First-principles data

Formula & Symmetry & System & Functional & Remark & Result \\
\hline
MgHf2O5 & Cmcm & - & DFT-r2SCAN & - & C44 63.8 GPa; C55 81.3 GPa; C66 38.7 GPa \\
BiMnIn2Se6 & C2/c & - & r2SCAN+rVV10 & - & modulus of the manganese nuclear quadrupole coupling e²Qq/h 3.63 MHz; highest Mn NQR frequency 1.09 MHz; V$_{zz}$(In) 6.74 ×10²¹ V/m²; EFG asymmetry (In) 0.44; modulus of the indium nuclear quadrupole coupling e²Qq/h 126 MHz; highest In NQR frequency 20.6 MHz \\
ZnInRhO4 & Imma & - & DFT-r2SCAN & - & V$_{zz}$(Zn) -1.43 ×10²¹ V/m²; EFG asymmetry (Zn) 0.27; modulus of the zinc nuclear quadrupole coupling e²Qq/h 4.21 MHz; highest Zn NQR frequency 1.24 MHz; V$_{zz}$(In) 3.78 ×10²¹ V/m²; EFG asymmetry (In) 0.67 \\
LiBeN & P21/c & Li vacancy, in the growth that favours it most & r2SCAN with HSE06 band edges & further charges may be stable & charge-state 0 formation energy (E$_{F}$ at the VB maximum) 2.58 eV; charge-state -1 formation energy (E$_{F}$ at the VB maximum) 3.38 eV \\
Mg-Au-Zn compound Mg$_{4}$AuZn & I422, #97 & - & DFT-r2SCAN & - & ε$_{2}$^inter(3 eV) 5.3; ε$_{2}$^inter(5 eV) 1.3 \\
Te$_{2}$Se & P$\bar{3}$m1, #164 & - & PET-MAD-S 1.6 (machine-learned potential) & doubtful: it includes the strain energy of another functional's geometry & ΔE (vs. P63mc phase) 43.13 meV/atom \\
P4/mbm V3B2(201) on Fd-3m Ge(110) & - & - & r2SCAN+rVV10 & - & shortest nearest-neighbor distance across the interface 2.09 Å; interface dipole potential -0.10 eV \\
Ba2ScTaO6 & P4/mmm & - & DFT-r2SCAN & - & min. optical phonon freq. at Γ (imag. as negative) 52.59 cm⁻¹ \\
yttrium silver telluride (YAgTe$_{2}$) & P$\bar{4}$2$_{1}$m, #113 & neutral vacant Ag site & DFT-r2SCAN & - & vacancy-induced change in total magnetic moment 0.00 Bohr magnetons \\
In-Ga-Bi compound InGa$_{4}$Bi & P6/mmm, #191 & - & DFT-r2SCAN & - & worst-axis resistivity scaling figure of merit ρ$_{0}$ × λ 14.2 ×10⁻¹⁶ Ω m² \\
monoclinic HfO2 & P21/c & La on Hf's site next to Sn on Hf's site & PBE0 & the host may rearrange around La_Hf–Sn_Hf(+1); the host may rearrange around La_Hf(+1) & E$_{bind}$ for La$_{\mathrm{Hf}}^{•}$ + Sn$_{\mathrm{Hf}}^{×}$ -> (La$_{\mathrm{Hf}}$-Sn$_{\mathrm{Hf}}$)$^{•}$ (positive means attraction) 0.41 eV \\
bismuth magnesium cobalt oxide (Bi$_{2}$MgCoO$_{6}$) & P2$_{1}$/c, #14 & - & r2SCAN+U & - & modulus of the magnesium nuclear quadrupole coupling e²Qq/h 2.17 MHz; highest Mg NQR frequency 0.596 MHz; V$_{zz}$(Co) -0.98 ×10²¹ V/m²; EFG asymmetry (Co) 0.77; modulus of the cobalt nuclear quadrupole coupling e²Qq/h 9.96 MHz; highest Co NQR frequency 2.00 MHz \\
P63/mmc Hf(0001) on P4/nmm BiOI(001) & - & - & r2SCAN+rVV10 & this method failed a lab check: work of separation & work of interfacial separation 0.88 J m-2 \\
CuPdSbS$_{3}$ & P2$_{1}$2$_{1}$2$_{1}$, #19 & antisite Sb on the Pd sublattice, growth conditions giving the lowest defect formation energy & r2SCAN with HSE06 band edges & further charges may be stable & midgap formation energy 1.01 eV \\
Mg2YIn5O2 & I4/mmm & - & MACE-MPA-0 (machine-learned potential) & - & Debye temperature Θ$_{D}$ from the average sound velocity 162.5 K \\
beryllium zinc oxide (BeZn$_{3}$O$_{4}$) & P$\bar{4}$m2, #115 & - & r2SCAN+D3(BJ) & - & min. optical phonon freq. at Γ (imag. as negative) 94.20 cm⁻¹; ε$_{∞}$ (isotropic average) 3.951; long-wavelength refractive index n$_{∞}$ averaged over polarisation directions 1.988 \\